Calculated properties

Q: What does r²SCAN with HSE06 band edges give for a cobalt dopant on a tantalum site (Co_Ta) in monoclinic AlO4Ta (C2/m)?
A: The trap level Et − Ev (-/2-) is 2.93 eV, the trap depth Ec − Et (-/2-) is 2.81 eV, the trap level Et − Ev (2-/3-) is 5.16 eV and the trap depth Ec − Et (2-/3-) is 0.58 eV.

Q: What does r²SCAN+U give for monoclinic CrO6WZn2 (P21/c)?
A: The magnetization is 0.46 T.

Task: estimate the DFT (r2SCAN) result for OZn.
Answer: specific heat (300 K) 0.494 kJ/(kg K)

Q: What does AM05 give for tetragonal BiOSbSr4 (I4mm)?
A: The reciprocal of the direction-averaged inverse hole effective mass is 0.227 mₑ.

Task: estimate the DFT (r2SCAN) result for tetragonal BaCu2Se2 (I4/mmm).
Answer: average phonon frequency of the Ba atoms 74 cm^-1, average phonon frequency of the Cu atoms 88 cm^-1 and average phonon frequency of the Se atoms 135 cm^-1

Task: estimate the r²SCAN+rVV10 with HSE06 band edges result for a film of monoclinic Ga2Se3(010) on rhombohedral perovskite PrAlO3(10-14) (remark: 4f levels left out).
Answer: Ev(Ga2Se3) - Ev(PrAlO3) 2.88 eV and Ec(Ga2Se3) - Ec(PrAlO3) -0.51 eV

Q: What does r²SCAN+rVV10 give for RbLuPo2 (R-3m)?
A: The Rb 4p electron count per atom (filled states) is 6.0, the centroid of the occupied Rb 4p PDOS (E_VBM = 0) is -11.65 eV, the Lu 5d electron count per atom (filled states) is 1.8, the centroid of the occupied Lu 5d PDOS (E_VBM = 0) is -2.68 eV, the Lu 4f electron count per atom (filled states) is 14 and the centroid of the occupied Lu 4f PDOS (E_VBM = 0) is -5.39 eV.

Task: estimate the DFT (r2SCAN) result for YMg5In6 (Immm).
Answer: Y 4d partial density of states at the Fermi level per eV per Y atom 0.90, In 5s partial density of states at the Fermi level per eV per In atom 0.082 and In 5p partial density of states at the Fermi level per eV per In atom 0.41

Q: What does DFT (r2SCAN) give for orthorhombic CaPtSn (Pnma)?
A: The Pt 5d electron count per atom (filled states) is 9.2, the occupied Pt 5d band center relative to the Fermi level is -3.30 eV, the Sn 5s electron count per atom (filled states) is 1.6, the occupied Sn 5s band center relative to the Fermi level is -7.68 eV, the Sn 5p electron count per atom (filled states) is 3.2 and the occupied Sn 5p band center relative to the Fermi level is -2.95 eV.

Task: estimate the optB88-vdW result for paraelectric ISSb (Pnma).
Answer: stiffness matrix element C33 29.3 GPa and stiffness matrix element C44 18.7 GPa

Task: estimate the DFT (r2SCAN) result for tetragonal PuS2 (P4/nmm).
Answer: σ_abs/V for a small spherical nanoparticle in water at λ = 400–700 nm 23 μm²/μm³ and σ_abs/V for a small spherical nanoparticle in water at λ = 700–1350 nm 7.8 μm²/μm³

Q: What does hybrid DFT (HSE06) give for Cs2MnP2O7 (Pnma)?
A: The largest magnitude of the magnetisation integrated over one Mn-centred atomic sphere is 4.17 μB.

Q: What does DFT (r2SCAN) give for tetragonal IrPtRh (P4/nmm)?
A: The minimum Rh–Ir interatomic distance is 2.69 Å and the shortest Pt–Pt bond length is 2.72 Å.

Q: What does DFT (r2SCAN) give for monoclinic LaRhY (P21/c)?
A: The R at λ = 450 nm is 41 %, the R at λ = 550 nm is 47 %, the R at λ = 633 nm is 55 % and the R at λ = 650 nm is 55 %.

Task: estimate the HSE06 with spin–orbit coupling result for valence-band holes in orthorhombic O10Sn2Ti3 (Cmm2).
Answer: thermopower at 900 K for a doping level of 1e+18 cm⁻³ 705 uV/K, thermopower at 900 K for a doping level of 1e+19 cm⁻³ 507 uV/K, thermopower at 900 K for a doping level of 1e+20 cm⁻³ 311 uV/K and thermopower at 900 K for a doping level of 1e+21 cm⁻³ 134 uV/K

Q: What does r²SCAN+rVV10 shifted to the HSE06 gap give for Pb2HgI4 (R-3m)?
A: The calculated excess of the optical onset over the energy gap is 0.34 eV, the direct absorption onset at α = 10 μm⁻¹ is 3.24 eV, the direct absorption coefficient at 589 nm is 0.00 per μm and the ideal solar cell efficiency for a 0.5 μm thick absorber with direct absorption only is 7.9 %.

Q: What does r²SCAN's bands with HSE06's correction to the gap (with spin-orbit coupling) give for ScSI (Pmmn) (temperature: 600, carriers: electrons, doping: 19)?
A: The calculated fundamental gap including spin–orbit effects is 2.49 eV.

Q: What does DFT (r2SCAN) give for CaLa2Rh (R-3m)?
A: The unscreened intraband plasma energy is 3.04 eV, the unscreened plasma energy (minimum over polarisation directions) is 2.75 eV, the lowest volume plasmon energy Ep is 9.94 eV, the LSPR quality factor −ε′/ε″ (λ = 633 nm) is 0.20, the αs (opaque sample) is 44 % and the VLT (10 nm film) is 40 %.

Q: What does r²SCAN with HSE06 band edges give for the tantalum self-interstitial (Ta_i) in orthorhombic LaO9Ta3 (Pnma) (at the defect's most favorable μ limit) (remark: further charges may be stable)?
A: The formation energy E_f of the defect with charge +5 for a Fermi level at the top of the valence band is -14.76 eV, the formation energy E_f of the defect with charge +4 for a Fermi level at the top of the valence band is -11.86 eV and the formation energy E_f of the defect with charge +3 for a Fermi level at the top of the valence band is -9.12 eV.

Task: estimate the r²SCAN+U result for tetragonal F6KPu2 (I4/mmm).
Answer: R at λ = 450 nm 8 %, R at λ = 550 nm 9 %, R at λ = 633 nm 7 % and R at λ = 650 nm 6 %

Task: estimate the r²SCAN+rVV10 result for monoclinic Br2Cl6Hf (C2/c).
Answer: m*h,∥c 2.0 mₑ, mh* (⊥ bc plane) 10 mₑ and mh* along b 31 mₑ

Q: What does r²SCAN with HSE06 band edges give for an aluminum dopant on a silicon site (Al_Si) in trigonal BaCa2MgO8Si2 (P-3) (at the defect's most favorable μ limit)?
A: The defect formation enthalpy with the Fermi energy at midgap is -0.26 eV.

Task: estimate the r²SCAN+rVV10 shifted to the HSE06 gap result for trigonal I6Li2Sn (P-31m).
Answer: no(589 nm) 2.67 and RI at 589 nm (along c) 2.32

Q: What does DFT (r2SCAN) give for orthorhombic GaGd (Cmcm)?
A: The L* value is 70, the CIELAB a* is 3, the b* is 0.00 and the C* is 3.